[r2SCAN+rVV10] monoclinic CaLuLiS₃ in C2/m: hole mass (harmonic mean over directions) = 0.626 m_e
[DFT-r2SCAN] cubic YPd₄Ge₁₂ in Im3̄: states at the Fermi level per eV per atom of its element (Y 4d) = 0.48, states at the Fermi level per eV per atom of its element (Pd 4d) = 0.12, states at the Fermi level per eV per atom of its element (Ge 4s) = 0.047, states at the Fermi level per eV per atom of its element (Ge 4p) = 0.59